Calculated properties

- PbLaNaSeTe2 [Cmcm]: r²SCAN volume of the conventional unit cell (24 atoms) 762.5 Å³
- ScTaAg8 [P4/m]: PBEsol unit cell volume 168.7 Å³, number of atoms in the cell 10, volume per atom 16.87 Å³
- SrAl2P2 [P6_3/mmc]: PET-OMAD-S (machine-learned potential) cell volume 223.0 Å³, number of formula units Z 2
- CaClI [C2/m]: vdW-DF2 volume of the conventional unit cell (12 atoms) 437.8 Å³
- MgIn2S4 [I-4]: r²SCAN unit-cell volume 358.4 Å³, number of formula units Z 2
- CdBe3S3Se [Pmm2]: PBEsol unit cell volume (Z = 1) 137.2 Å³
- SiAs2 [P-3]: r²SCAN+rVV10 unit cell volume (Z = 8) 532.8 Å³
- Ta3W2Ru3 [Imm2]: PET-OMat-S (machine-learned potential) unit cell volume (16 atoms) 257.3 Å³, volume per atom 16.08 Å³
- theta-TaN [P-6m2]: LAK unit cell volume 22.13 Å³, number of atoms in the cell 2, volume per atom 11.06 Å³
- CsCl-type MgLa: r²SCAN volume of the unit cell (Z = 1) 63.02 Å³, volume per atom 31.51 Å³
- GdCd7Zn8AsTe7Se8 [R3m]: r²SCANh unit cell volume (hexagonal axes, Z = 3) 2756 Å³, volume per atom 28.71 Å³
- ZrTaCSi [R3m]: PBE unit cell volume (hexagonal axes) 181.4 Å³, number of atoms in the cell 12, volume per atom 15.12 Å³
- delta-Sb2Te: r²SCAN+D3(BJ) unit cell volume 285.7 Å³, number of formula units Z 3, volume per atom 31.74 Å³
- Ga2TeSe [R-3m]: BEEF-vdW unit cell volume (hexagonal axes) 293.0 Å³, number of atoms in the cell 12
- NiAu2Ga2 [P3m1]: PBEsol unit-cell volume (Z = 1) 81.63 Å³
- ScAl2N3 [Pmn2_1]: r²SCAN conventional cell volume 779.0 Å³, number of formula units Z 12